First-principles data

L21 InTiAu2 by r²SCAN → λ_dip (reflectance) 670 nm, dip reflectance 48 %
monoclinic ZnFe2As2O10H2 (space group P2_1/c) by r2SCAN+U → elastic stiffness constant C44 59.0 GPa, elastic stiffness constant C55 64.0 GPa, elastic stiffness constant C66 37.7 GPa, elastic stiffness constant C15 0.6 GPa, elastic stiffness constant C25 4.4 GPa, elastic stiffness constant C35 -6.3 GPa
Pt(SeO3)2 (space group Pa-3) by HSE06 → computed energy gap 2.73 eV
Sc3AuZn8 (space group R3m) by r²SCAN → heat of formation -0.37 eV per atom
tetragonal lanthanum iridium platinum phosphide LaIrPtP2 (space group P4/nmm) by r²SCAN → DOS(EF) (with SOC) 0.37 per eV per atom, atomization energy per atom with SOC 5.59 eV per atom
trigonal strontium lead titanium oxide Sr3PbTi2O9 (space group P-3m1) by HSE06+BSE → binding energy Eb of the lowest-energy direct exciton 0.643 eV, lowest bright exciton energy 3.664 eV, onset of the high-absorption region (α ≥ 10/μm) 3.623 eV, R(589 nm) 16.27 %, refractive index at 589 nm 2.352
monoclinic CsBS3O11 (space group P2_1/c) by r²SCAN → bulk-to-shear modulus ratio 1.83, longitudinal speed of sound 2.78 km/s, shear sound velocity 1.57 km/s, average sound speed v_avg 1.74 km/s, TD 208 K, minimum lattice thermal conductivity 0.53 W/(m K)
orthorhombic tantalum ruthenium phosphide TaRuP (space group Pnma) by HSE06 with spin–orbit coupling → intrinsic c-axis conductivity normalised by the relaxation time τ at room temperature 50 ×10¹⁸ per Ω m s, intrinsic c-axis conductivity normalised by the relaxation time τ at 600 K 51 ×10¹⁸ per Ω m s, intrinsic c-axis conductivity normalised by the relaxation time τ at 900 K 52 ×10¹⁸ per Ω m s